Computed values

Calculations on a film of Pm-3m ZrIr3(110) on Pna21 CdP2(100) with r²SCAN+rVV10 yield a minimum distance across the interface d_min of 2.23 Å and an interface dipole Δ of 0.94 eV.
With r²SCAN, we obtain for PuSn2 in I41/amd, No. 141 a magnetic moment of 0.0 Bohr magnetons per atom.
Calculations on Na2SrMgBi2 in Pmc21, No. 26 with r²SCAN+rVV10 yield an averaged Na self-IFC of 25 N/m, an averaged Sr self-IFC of 61 N/m, an averaged Mg self-IFC of 58 N/m and an averaged Bi self-IFC of 68 N/m.
Calculations on Pb8Se5S in C2/m with r²SCAN yield a mean atomic volume of 30 Å^3/atom.
With HSE, we obtain for the (100) Zn2Si2SbAs3 surface in C2, No. 5 (outermost layer a half layer of SbAs, subsurface ZnSi, from the bulk band edges) a surface ionization potential of 5.4 eV.
Calculations on CaLa4Y2 in R-3m, No. 166 with r²SCAN yield a B0 of 25 GPa.
With MS2, we obtain for LaVI5O16 in P21/c, No. 14 a computed direct gap Eg^dir of 1.86 eV.
Calculations on C12H25NO5 in P1 with r²SCAN+rVV10 yield a me* of 8.70 mₑ.
Calculations on Sr6PdZn5 in Cmmm with r²SCAN yield a C11 of 55.3 GPa, a C12 of 16.6 GPa, a C13 of 21.2 GPa, a C22 of 55.3 GPa, a C23 of 21.5 GPa and a C33 of 46.9 GPa.
Calculations on Y6Ge2SiTe3 in C2/m with r²SCAN+rVV10 yield a C11 of 148 GPa, a C12 of 21.9 GPa, a C13 of 27.8 GPa, a C22 of 121 GPa, a C23 of 55.3 GPa and a C33 of 115 GPa.
Calculations on SrMnTeO6 in P312, No. 149 with r²SCAN+U yield a B0 of 109 GPa.
Calculations on Mg14HfNb in Amm2, No. 38 with r²SCAN yield a DOS at the Fermi level (SOC included) of 0.52 per eV per atom and a SOC-corrected cohesive energy of 2.17 eV/atom.